First-principles data

When B2 CoFe (#221) is calculated with SevenNet-0 (machine-learned potential), the unit cell volume is 23.05 Å³, the number of atoms in the cell is 2 and the volume per atom is 11.53 Å³.

We ran SevenNet-0 (machine-learned potential) on wurtzite CdS (P63mc) and found that its unit cell volume is 105.1 Å³ and its number of formula units Z is 2.

When WCuSi (#129) is calculated with r2SCAN meta-GGA, the unit cell volume (78 atoms) is 1038 Å³.

We ran HSE06 hybrid DFT on HgSiCl6 (R-3) and found that its unit cell volume (hexagonal axes, 24 atoms) is 553.1 Å³ and its volume per atom is 23.05 Å³.

When SrAlSiN$_{3}$ (#4) is calculated with r2SCAN meta-GGA, the unit cell volume (12 atoms) is 146.6 Å³ and the volume per atom is 12.22 Å³.

We ran r2SCAN meta-GGA on CsCl-type YAl and found that its unit cell volume (Z = 1) is 46.76 Å³.

When LiNbO3-type zinc metatitanate is calculated with r2SCAN+rVV10, the unit cell volume (hexagonal axes) is 305.1 Å³, the number of formula units Z is 6 and the volume per atom is 10.17 Å³.

When HgBeS$_{2}$ (#8) is calculated with r2SCAN meta-GGA, the unit cell volume is 309.1 Å³ and the number of formula units Z is 4.

We ran r2SCAN-L on SrMgTi$_{2}$N$_{4}$ (#99) and found that its unit cell volume is 108.0 Å³ and its number of atoms in the cell is 8.

We ran vdW-DF2 on Hf$_{2}$ZrSe$_{4}$Te$_{2}$ (#164) and found that its unit cell volume is 274.9 Å³ and its number of formula units Z is 1.

When CaMg$_{2}$CdTe$_{3}$Se (#12) is calculated with PET-OMat-S (machine-learned potential), the unit cell volume is 441.9 Å³ and the number of atoms in the cell is 16.

We ran r2SCAN meta-GGA on MoCrB$_{2}$ (#38) and found that its unit cell volume is 76.00 Å³, its number of atoms in the cell is 8 and its volume per atom is 9.500 Å³.

We ran r2SCAN+SOC on TaCuPtPd (#119) and found that its unit cell volume is 117.6 Å³, its number of atoms in the cell is 8 and its volume per atom is 14.70 Å³.

We ran r2SCAN meta-GGA on ZnIn$_{2}$GeN$_{4}$ (#31) and found that its unit cell volume is 214.2 Å³ and its number of atoms in the cell is 16.

When LaAlS$_{3}$ (#221) is calculated with SevenNet-l3i5 (machine-learned potential), the unit cell volume is 102.7 Å³, the number of atoms in the cell is 5 and the volume per atom is 20.54 Å³.

We ran rVV10 on β-NaFeO2-type lithium thioindate and found that its unit cell volume is 369.3 Å³, its number of formula units Z is 4 and its volume per atom is 23.08 Å³.

When V3C (Pnma) is calculated with PET-OMAD-S (machine-learned potential) (remark: doubtful: it relaxed to a cell whose proportions differ from the given one's by over 8%), the unit cell volume is 168.1 Å³ and the number of atoms in the cell is 16.

We ran HSE06+D3 on LiAgAl2Se4 (I-4) and found that its unit cell volume (Z = 2) is 364.0 Å³.

We ran r2SCAN meta-GGA on L12 LaPb$_{3}$ and found that its unit cell volume (4 atoms) is 121.1 Å³.

When BaRh2Al2 (I4/mmm) is calculated with DFT (PBEsol), the unit cell volume is 194.5 Å³ and the number of atoms in the cell is 10.

We ran DFT (PBEsol) on In2Ga3Sb5 (Imm2) and found that its unit cell volume (20 atoms) is 617.7 Å³.

We ran r2SCAN meta-GGA on SrNdON (#129) and found that its unit cell volume (8 atoms) is 137.9 Å³ and its volume per atom is 17.24 Å³.

When Ba$_{2}$LaGaSe$_{5}$ (#36) is calculated with r2SCAN+rVV10, the unit cell volume is 1092 Å³ and the number of formula units Z is 4.

When Na3HF2 (Immm) is calculated with DFT (PBEsol), the unit cell volume is 153.2 Å³ and the number of atoms in the cell is 12.

When Ca$_{6}$Si$_{2}$O (#225) is calculated with SevenNet-l3i5 (machine-learned potential), the unit cell volume (36 atoms) is 875.8 Å³.

When ScGeTe (P4/nmm) is calculated with TM, the unit cell volume (6 atoms) is 127.8 Å³.

When TiTaC2 (R3m) is calculated with SevenNet-0 (machine-learned potential), the unit cell volume (hexagonal axes) is 164.9 Å³, the number of formula units Z is 3 and the volume per atom is 13.74 Å³.

We ran MACE-MPA-0 (machine-learned potential) on WTaNbAl$_{9}$ (#42) and found that its unit cell volume (48 atoms) is 719.9 Å³.

When B$_{3}$C$_{3}$N$_{2}$ (#187) is calculated with r2SCAN meta-GGA, the unit cell volume (Z = 2) is 158.6 Å³ and the volume per atom is 9.910 Å³.

We ran SCAN on yellow-phase cesium tin iodide (#62) and found that its unit cell volume (20 atoms) is 897.4 Å³ and its volume per atom is 44.87 Å³.

When Ba$_{2}$Mg(BO$_{3}$)$_{2}$ (#166) is calculated with r2SCAN meta-GGA, the unit cell volume (hexagonal axes, 33 atoms) is 410.8 Å³ and the volume per atom is 12.45 Å³.

We ran DFT (PBEsol) on In2AlGaTe3Se (Cm) and found that its unit cell volume (16 atoms) is 456.8 Å³.